DFT results

orthorhombic NiTi2Zr [Cmcm, No. 63], spin-orbit: if heavy by linear response in r2SCAN -> dimensionless e-ph coupling constant 0.808
monoclinic TiSc5N6 [C2/m, No. 12] by linear response in r2SCAN -> dimensionless e-ph coupling constant 0.25
monoclinic YCBr [C2/m, No. 12], spin-orbit: if heavy by linear response in r2SCAN -> dimensionless e-ph coupling constant 0.72
hexagonal Al3RuY3Si2 [P-62m, No. 189] by linear response in r2SCAN -> dimensionless e-ph coupling constant 0.21